crystal & symmetry & functional & result \\
\hline
monoclinic MnNa$_{2}$NpSe$_{4}$ & P2/m, no. 10 & r²SCAN shifted to the HSE06 gap & n$_{∞}$ 2.50; ε$_{inf}$ 6.26; n(589 nm) 2.66; birefringence in the long-wavelength limit 0.303; optical birefringence at 589 nm 0.310; threshold energy for direct absorption of 1 per micrometer 1.74 eV \\
monoclinic BaGaLaS$_{4}$ & P2$_{1}$/m, no. 11 & r²SCAN+rVV10 shifted to the HSE06 gap & n$_{∞}$ 2.33; ε$_{inf}$ 5.45; n(589 nm) 2.44; birefringence in the long-wavelength limit 0.065; optical birefringence at 589 nm 0.061; threshold energy for direct absorption of 1 per micrometer 3.54 eV \\
cubic AsH$_{36}$Li$_{3}$N$_{12}$Se$_{4}$ & I-43m, no. 217 & r²SCAN+rVV10 shifted to the HSE06 gap & n$_{∞}$ 1.81; ε$_{inf}$ 3.26; n(589 nm) 1.87; Abbe value 16; threshold energy for direct absorption of 1 per micrometer 3.49 eV; calculated absorption threshold measured from the band-gap energy 0.44 eV \\
monoclinic C$_{10}$H$_{20}$I$_{2}$N$_{2}$O$_{2}$Si$_{2}$ & P2$_{1}$/c, no. 14 & r²SCAN+rVV10 shifted to the HSE06 gap & n$_{∞}$ 1.74; ε$_{inf}$ 3.03; n(589 nm) 1.77; birefringence in the long-wavelength limit 0.119; optical birefringence at 589 nm 0.133; Abbe value 32 \\